DFT results

## rock-salt SrS (space group Fm-3m), (001) surface, 14.9 Å film
DFT-r2SCAN results
surface ionisation energy: 4.75 eV

## Sc3RhIn2 (space group P4/mmm)
MACE-MPA-0 (machine-learned potential) results
ΔE_f: -0.63 eV/atom

## Ta2GaAl intermetallic (space group Cmcm)
DFT-r2SCAN results
DOS(E_F): 0.43 per eV per atom

## ZB AsGa, tin–tin complex (Sn(Ga)–Sn(Ga))
DFT-HSE06 results
magnetic moment (q = +2): 0 μ_B

## Co3Ni8 intermetallic (space group C2/m)
DFT-PBEsol results
mean spin polarization of the phonon-limited electrical conductivity: 93 %
highest spin polarisation of the phonon-limited conductivity along any direction: 95 %
unsigned mean current spin polarisation with phonon scattering alone: 93 %
electrical resistivity due to phonon scattering at 300 K along the least resistive direction: 1.95 micro-ohm cm

## La2Au3In intermetallic (space group Fmmm)
DFT-r2SCAN results
N_5d(E_F) of La in states/(eV·La atom): 0.94
N_4f(E_F) of La in states/(eV·La atom): 0.14
N_5d(E_F) of Au in states/(eV·Au atom): 0.065
N_5s(E_F) of In in states/(eV·In atom): 0.041
N_5p(E_F) of In in states/(eV·In atom): 0.81

## GaGe2NdO7 (space group P21/c)
DFT-r2SCAN results
number of electrons in occupied 4s states per Ge atom: 0.6
centre of gravity of the occupied Ge 4s states with respect to the top of the valence band: -7.06 eV
number of electrons in occupied 4p states per Ge atom: 1.0
centre of gravity of the occupied Ge 4p states with respect to the top of the valence band: -3.87 eV
number of electrons in occupied 2p states per O atom: 5.0
centre of gravity of the occupied O 2p states with respect to the top of the valence band: -2.23 eV

## BaWF6 (barium tungsten fluoride) (space group C2/m)
r2SCAN+U results
average Bader volume per Ba atom: 24.7 Å3
average Bader volume per W atom: 11.3 Å3
average Bader volume per F atom: 14.7 Å3

## Ag2S2Se2SiSr (space group C2)
DFT-r2SCAN results
elastic constant C44: 22.5 GPa
elastic constant C55: 16.6 GPa
elastic constant C66: 15.3 GPa
elastic constant C15: -13.5 GPa
elastic constant C25: -3.1 GPa
elastic constant C35: -10.3 GPa

## F6GeSi (space group Fmmm)
r2SCAN+rVV10 results
hydrostatic pressure coefficient of the energy gap: -53.5 meV/GPa
computed slope of E_g versus the natural logarithm of volume: 1.00 eV
computed volume deformation potential of the minimum direct band gap: 0.87 eV
bulk modulus −V(∂P/∂V): 18.6 GPa

## monazite LaO4P
PBE0 results
ΔE_f: -3.21 eV/atom
experimental value: formation enthalpy -3.3036 eV/atom (monoclinic, 298 K)

## MgCd4S5 (magnesium cadmium sulfide) (space group R3m), biaxially strained by -3.6% in the (11-20) plane, cell otherwise fixed
DFT-PBEsol results
lowest q = 0 optical phonon frequency ν_opt (minus sign if imaginary): 24.02 cm^-1

## Ti3Nb2C3N2 (space group R3m)
DFT-r2SCAN results
magnetization M: 0.00 μB/atom

## CrF7O2Re2 (space group C2/c)
r2SCAN+U results
remark: without spin-orbit coupling
computed bandgap: 0.08 eV

## Ba3Al2Sn2 intermetallic (space group Immm)
DFT-r2SCAN results
number of electrons in occupied 5p states per Sn atom: 3.7
Sn 5p-band center vs. E_F (occupied states): -1.73 eV

## C3Si2Ti (space group P3m1), under 5 GPa pressure
DFT-r2SCAN results
lowest q = 0 optical phonon frequency ν_opt (minus sign if imaginary): 138.2 cm^-1
orientation-averaged phonon thermal conductivity at 300 K: 143.7 W m-1 K-1
κ_lat ⊥ c at 300 K: 180.1 W m-1 K-1
c-axis lattice thermal conductivity at 300 K: 70.79 W m-1 K-1
isotopically pure lattice thermal conductivity κ_pure at 300 K, averaged over x, y and z: 165.4 W m-1 K-1

## LiTlMnCl4 (lithium thallium manganese chloride) (space group P21/m)
DFT-HSE06 results
maximum absolute site-projected moment within Mn spheres: 4.45 μ_B

## PbHg5S6 (lead mercury sulfide) (space group P3m1)
DFT-PBEsol results
mass density: 7.237 g/cc
cell length a: 4.186 Å
mean distance between the mercury site and the 4 closest atoms: 2.554 Å

## HfTiW14 intermetallic (space group Cmmm)
DFT-r2SCAN results
free-carrier plasma energy without interband screening: 5.76 eV
minimum unscreened ħω_p over polarizations: 5.63 eV
lowest-energy plasmon: 15.78 eV
negative of the ratio of the real to the imaginary part of the permittivity at 633 nm: 0.08
solar absorptance of an opaque sample: 37 %
visible light transmittance of a 10 nm film: 19 %

## Pd4Au intermetallic (space group Immm), biaxially strained by +1.5% in the (010) plane, cell otherwise fixed
DFT-r2SCAN results
lowest q = 0 optical phonon frequency ν_opt (minus sign if imaginary): 59.01 cm^-1

## CaCrO8P2 (space group C2/m)
r2SCAN+U results
conduction-band effective mass: 1.40 m_0

## InSSe (space group P21/c)
r2SCAN+rVV10 results
centre of gravity of the occupied S 3p states with respect to the top of the valence band: -2.19 eV

## TlHg5Br11 (space group C2/m)
r2SCAN+rVV10 results
computed smallest valence-to-conduction band separation at the same k-point: 2.67 eV
computed SOC-corrected band gap: 2.44 eV

## LaYAg (space group Cmcm)
DFT-r2SCAN results
number of electrons in occupied 4d states per Ag atom: 9.7
Ag 4d-band center vs. E_F (occupied states): -5.04 eV